Pb substituting for Ge or Si at the Si$_{0.75}$Ge$_{0.25}$/Si(110) heterointerface, impurity sheet density 1.19×10¹⁴ cm⁻² by HSE06 hybrid DFT (remark: the alloy is an ordered stand-in) => E$_{seg}$ (from bulk Si) -0.02 eV, segregation energy from bulk Si$_{0.75}$Ge$_{0.25}$ -0.03 eV, energy to move the dopant from the silicon interior to the Si$_{0.75}$Ge$_{0.25}$ interior 0.01 eV, band offset shift (Si$_{0.75}$Ge$_{0.25}$ − Si) 0.00 eV
SrLa$_{4}$Se$_{5}$ (strontium lanthanum selenide) in I4/mmm by r2SCAN+rVV10 => real dielectric function ε$_{1}$(633 nm) 0.07, optical dielectric constant (imaginary part, 633 nm) 2.4
BaNbB$_{4}$ (barium niobium boride) in P6/mmm, using the CaNbB$_{4}$ cell parameters by PET-OMat-S (machine-learned potential) => K$_{0}$ 250 GPa
Ba$_{5}$Ir$_{2}$ intermetallic in C2/c by r2SCAN meta-GGA => Ba–Ir nearest-neighbor distance 3.01 Å
Mg4Te3S in Pmn21, Te vacancy, site 2a at 0 0.16 0.61, in the growth that favours it most by r2SCAN+rVV10 with HSE06 band edges (remark: further charges may be stable) => formation energy (charge +2, Fermi level at VBM) -1.80 eV, formation energy (charge +1, Fermi level at VBM) 0.16 eV, formation energy (charge 0, Fermi level at VBM) 1.95 eV, formation energy (charge -1, Fermi level at VBM) 4.90 eV, formation energy (charge -2, Fermi level at VBM) 8.43 eV
ScIr$_{2}$B$_{2}$ (scandium iridium boride) in I4/mmm by r2SCAN meta-GGA => density of states at the Fermi energy 0.34 per eV per atom
stannite-type Cu2HgSnTe4, Hg-on-Cu antisite (Hg_Cu), in the growth limit that most favours this defect by r2SCAN+rVV10 with HSE06 band edges (remark: further charges may be stable) => defect formation energy at mid-gap 0.25 eV
WSi$_{15}$F$_{64}$(110) slab in P-43m by r2SCAN+rVV10 => surface energy σ 0.10 J/m2